Calculated properties

At the PBEsol level, HfZrC₂ (P4/mmm) shows a unit cell volume of 49.89 Å³ and a number of formula units Z of 1.